Calculated properties

According to r²SCAN, RuLaBN (space group P4/nmm) has a calculated electronic band gap of 0.00 eV.
At the HSE06 level, ZrFeRbSe3 (space group P21/m) shows a calculated electronic band gap of 0.92 eV.
According to PBEsol+D3, Rb3ClI2 (space group P-3m1) (on the lattice of Cs3ClI2) has a calculated electronic band gap of 3.61 eV.
According to HSE06, YAlCO (space group R-3m) has a calculated electronic band gap of 1.26 eV.
At the r2SCAN+rVV10 level, C12H6O2Br4 (space group C2) shows a calculated electronic band gap of 3.25 eV.
According to DD-r2SCANH with spin-orbit coupling, Cd2ZnInGaAs2Se2S (space group Cm) has a calculated electronic band gap of 1.14 eV.
According to HSE06, CdCu2I4 (space group P-42m) has a calculated electronic band gap of 2.43 eV.
At the LDA level, C9H5F3MoO3 (space group P1) (external pressure of 2 GPa) shows a calculated electronic band gap of 3.06 eV.
At the r2SCANh level, Sr2OIBr (space group Ima2) shows a calculated electronic band gap of 4.77 eV.
According to HSE06, Zr2KF8 (space group C2/m) has a calculated electronic band gap of 0.00 eV.
According to HISS+SOC, a (010)-oriented slab of Pd3MgP (approximately 8 Å thick, indexed in the ordered unit cell, with Li on the outermost Mg sites) has a calculated electronic band gap of 0.00 eV.
At the PBEsol level, V2Al3 (space group C2/m) (+1% uniaxial strain along [001]) shows a calculated electronic band gap of 0.00 eV.